Within PET-OMat-S (machine-learned potential), BiTiO$_3$ [No. 160] is found to have a unit cell volume (hexagonal axes) of 194.3 Å³ and a number of atoms in the cell of 15. rhombohedral B$_4$C was studied in optB86b-vdW, where its unit cell volume (hexagonal axes, Z = 9) equals 333.9 Å³. BaMnFe$_3$ScO$_8$ [No. 143] was studied in r2SCAN+U, where its unit cell volume equals 184.0 Å³ and its number of formula units Z equals 1. Ca2TeSe [P4/mmm] was studied in r2SCAN+rVV10, where its unit cell volume equals 107.6 Å³, its number of formula units Z equals 1 and its volume per atom equals 26.91 Å³.